{"compound": "IrRh₃", "space_group": "Pm-3m", "method": "PBEsol+DMFT", "electronic heat capacity coefficient γ [mJ/(mol K²)]": 13.400}